Computed values

SrS3 in P-421m; DFT-LDA; cell volume (Z = 2) 164.2 Å³
TaVO4 in Cmmm; r2SCANh; cell volume (12 atoms) 132.2 Å³
LiInO2 in R-3m; GGA-PBEsol; cell volume (hexagonal axes) 162.0 Å³; number of formula units Z 3
SrRuO3 in Imma; MACE-MPA-0 (machine-learned potential); cell volume (20 atoms) 251.1 Å³
WO3 in Pbca; DFT-LDA; cell volume (32 atoms) 417.1 Å³
HgS in P63mc; r2SCAN meta-GGA; cell volume (Z = 10) 523.4 Å³
Ti2Co3Pt3 in Pmmm; r2SCAN meta-GGA; cell volume 107.3 Å³; number of atoms in the cell 8
AuAg3 in P63/mmc; PET-OMAD-S (machine-learned potential); cell volume 133.5 Å³; number of formula units Z 2; volume per atom 16.69 Å³